HfNbCoSi2 (space group C2/m, no. 12)
functional: HSE06 hybrid DFT
sizes of the largest moments within atomic spheres (Co): 1.28 μB

Ca2BiFeO6 (111) surface (space group C2/m, no. 12), outermost layer O, subsurface O and O
functional: r2SCAN+U
calculated gap at face: 0.55 eV

ordered Mg0.5Hg0.5Te (space group R3m, no. 160)
functional: strained cells' stresses (r2SCAN+rVV10)
longitudinal modulus, as AMSET was given it: 58 GPa

(CO2)(Cl2) (space group C2/m, no. 12)
functional: r2SCAN+rVV10
energy above hull: 27 meV/atom
cohesive energy: 4.09 eV/atom
density: 1.97 g/cm³

Hf2Fe3Si (space group P63/mmc, no. 194)
functional: r2SCAN + spin-orbit coupling
spin magnetisation: 0.61 T

CuCrZrS4 (space group Cm, no. 8)
functional: r2SCAN meta-GGA
field gradient Vzz (Cu): -3.13 ×10²¹ V/m²
field gradient's asymmetry (Cu): 0.07
quadrupole coupling size (Cu): 16.7 MHz
highest NQR line (Cu): 8.34 MHz
field gradient Vzz (Cr): -2.07 ×10²¹ V/m²
field gradient's asymmetry (Cr): 0.30

KHg2InSe4 (space group I222, no. 23), applied [100]–[010] shear of +3%
functional: DFT (PBEsol)
lowest optical phonon at the zone centre (negative if imaginary): 33.54 cm⁻¹
mean electronic relative permittivity: 7.019
long-wavelength refractive index (mean over directions): 2.649

BeAlSiO4(OH) (space group P21/c, no. 14)
functional: r2SCAN meta-GGA
rms displacement along one axis at 0 K (Be): 0.058 Å
rms displacement along one axis at 0 K (Al): 0.042 Å
rms displacement along one axis at 0 K (H): 0.140 Å
rms displacement along one axis at 0 K (Si): 0.038 Å
rms displacement along one axis at 0 K (O): 0.051 Å

LuS2 (space group C2/m, no. 12)
functional: WC
formation energy: -1.73 eV/atom

SrRhAsF (space group P4/nmm)
functional: r2SCAN meta-GGA
log moment slope with log volume: 7.82
hydrostatic bulk modulus: 72.6 GPa

ordered Rb2S0.5Se0.5 (space group P4/mmm, no. 123), biaxially strained by +1% in the (001) plane, cell otherwise fixed
functional: PET-MAD-S 1.6+D3(BJ) (machine-learned potential)
remark: without LO-TO splitting
highest zone-center phonon: 161 cm-1

Mg15Bi (space group P-6m2, no. 187)
functional: r2SCAN meta-GGA
absorption of a small sphere in water (400 to 700 nm): 6.1 μm²/μm³
absorption of a small sphere in water (700 to 1350 nm): 1.5 μm²/μm³